Calculated properties

Crystal, Space group, System, Method, Remark, Metastable (4+/3+) charge transition level below the CBM [eV], Metastable (3+/2+) charge transition level above the VBM [eV], Metastable (3+/2+) charge transition level below the CBM [eV]
monoclinic zirconia, "P2_1/c, No. 14", pair made of substitutional Cl on the O site and substitutional Si on the Zr site, HSE06, the host may rearrange around Cl_O–Si_Zr(+3), 5.02, 0.58, 4.63